TiS2 (P63/mmc) / DFT-LDA / volume of the conventional unit cell (Z = 2): 105.7 Å³ / volume per atom: 17.62 Å³
Cu3N (Pm-3m) / SOGGA11 / conventional cell volume (4 atoms): 56.71 Å³